DFT results

Compound; Symmetry; System; Method; Remark; Result
NdPtSb; P63mc, #186; -; r2SCAN meta-GGA; -; "ε_2^inter(0.5 eV) 22; ε_2^inter(0.75 eV) 6.4; ε_2^inter(1 eV) 6.6; ε_2^inter(1.25 eV) 40; ε_2^inter(1.5 eV) 30; ε_2^inter(2 eV) 19"
K3TaF8 (potassium octafluorotantalate); P63mc, #186; -; r2SCAN meta-GGA; signs depend on the cell's orientation; "electronic contribution to the electro-optic coefficient r33 -0.20 pm/V; electronic contribution to the electro-optic coefficient r51 0.06 pm/V; electronic contribution to the electro-optic coefficient r13 0.06 pm/V"
NiV2F12; P-1, #2; -; HSE06 hybrid DFT; -; "optical permittivity ε_opt 2.70; RI 1.64; birefringence magnitude 0.024; sub-gap reflectivity R 0.059; electronic contribution to the polarizability 15.4 Å³ per formula unit"
Cs5AsSe4F2; Amm2, #38; -; r2SCAN+rVV10; -; electron effective mass 0.92 m0
ordered Ba0.375Sr0.625Pb2; Pm, #6; -; PET-MAD-S 1.6 (machine-learned potential); without LO-TO splitting; highest-frequency Γ mode without LO–TO splitting 118 cm-1
TaW4MoAs6; P3m1, #156; under uniaxial strain of +0.8% in the [0001] direction; SevenNet-0 (machine-learned potential); -; V/N 18.0 Å3/atom
Ti8Mo2Ir; C2/m, #12; -; r2SCAN meta-GGA; -; "distance between the nearest titanium and molybdenum atoms 2.50 angstrom; distance between the nearest titanium and iridium atoms 2.57 angstrom"
GaO; P41212; at 600 K; r2SCAN meta-GGA; -; "percentage ratio of third-order to harmonic forces under classical thermal sampling 22; percentage contribution of four-phonon processes to the scattering of heat-carrying phonons 22; 100 × κ_C/(κ_P + κ_C) 13"
RbCaHgCl5; C2/c, #15; -; r2SCAN+rVV10; -; "rubidium 4p occupation number per atom 6.0; mean energy of the filled rubidium 4p states measured from the valence band edge -8.35 eV; mercury 5d occupation number per atom 10; mean energy of the filled mercury 5d states measured from the valence band edge -4.97 eV; chlorine 3p occupation number per atom 5.7; mean energy of the filled chlorine 3p states measured from the valence band edge -1.09 eV"
Ca2AgScTe4; P2/m, #10; n-type carriers; r2SCAN with spin–orbit coupling; The undoped crystal's own electrons and holes change the coefficient by 10 μV/K or more up to 10¹⁹ per cm³ at 600 K and up to 10²⁰ at 900 K, and the second set's often at heavier doping and lower temperature too. Those values hang on the gap, and on giving electrons and holes the same relaxation time. r2SCAN usually makes a gap too narrow. HSE06 gives these bands a gap of 0.77 eV; "thermoelectric power (TEP) at 900 K with doping of 1e+18 per cubic centimetre -47 μV/K; thermoelectric power (TEP) at 900 K with doping of 1e+19 per cubic centimetre -131 μV/K; thermoelectric power (TEP) at 900 K with doping of 1e+20 per cubic centimetre -214 μV/K; thermoelectric power (TEP) at 900 K with doping of 1e+21 per cubic centimetre -73 μV/K"
YPdAs2; P4/nmm, #129; -; r2SCAN meta-GGA; -; worst-axis ρ_0λ 26.6 ×10⁻¹⁶ Ω m²
W3Mn8Al; P3m1; -; r2SCAN meta-GGA; -; "normalized volume derivative of the magnetic moment, (V/M)(dM/dV) 2.65; bulk modulus 121 GPa"